Calculated properties

P1 Ru1 Zn1 [Pnma, no. 62]
functional: r2SCAN
wavelength of the dip in reflectivity: 630 nm
reflectivity at the dip: 45 %

Fe7 Ir1 [Im-3m, no. 229]
functional: r2SCAN
mean Bader charge on iron atoms: 0.18 e
mean Bader charge on iridium atoms: -1.29 e

Al4 Ga2 La1 Pd1 [P4/mmm, no. 123]
functional: r2SCAN
modulus of rigidity (G): 59.2 GPa
Young's modulus of elasticity: 147 GPa
Poisson's ratio (μ): 0.24
D_calc: 5.42 g/cm³
incompressibility K: 95.7 GPa
universal anisotropy: 0.15

Ge1 O1 S1 Sr1 [Pbcm, no. 57]
functional: r2SCAN
one-dimensional rms displacement of Sr atoms at 298 K: 0.102 angstrom
one-dimensional rms displacement of Ge atoms at 298 K: 0.097 angstrom
one-dimensional rms displacement of O atoms at 298 K: 0.108 angstrom
one-dimensional rms displacement of S atoms at 298 K: 0.106 angstrom

Pa1 S3 Tl1 [R-3, no. 148]
functional: r2SCAN+rVV10
modulus of the sulfur nuclear quadrupole coupling e²Qq/h: 2.43 MHz
position of the highest-frequency peak in the sulfur NQR spectrum: 1.40 MHz

Ba1 F25 Np6 [R-3m, no. 166]
functional: r2SCAN+U
plasma energy: 0.47 eV
Fermi velocity v_F (rms): 0.57 ×10⁵ m/s
interconnect figure of merit ρλ: 142 ×10⁻¹⁶ Ω m²
lowest free-carrier plasma energy: 0.31 eV
Drude plasma energy (maximum over directions): 0.68 eV
resistivity × MFP along the best axis: 73.7 ×10⁻¹⁶ Ω m²

Sr3Ge3Si [C2/m]
functional: r2SCAN
absorption cross section per unit volume of a small sphere in water from 400 to 700 nm: 13 μm²/μm³
absorption cross section per unit volume of a small sphere in water from 700 to 1350 nm: 5.4 μm²/μm³

Zr3Co2In3 [P31m], neutral N interstitial, 24-atom cell
functional: r2SCAN+rVV10+SOC
density of states within about 0.4 eV of the Fermi energy: 0.530 states/eV per atom